Simulation summary

Al1 Cs1 Li1 Sb2 (C2/m) by r²SCAN+rVV10 => E above hull 72 meV/atom, cohesive energy (E_coh) 2.83 eV per atom, density of states at the Fermi level 0.15 per eV per atom, unrenormalized Sommerfeld coefficient γ0 1.75 mJ/(mol K²), ρ 4.37 g/cc, DFT+SOC formation energy -0.488 eV per atom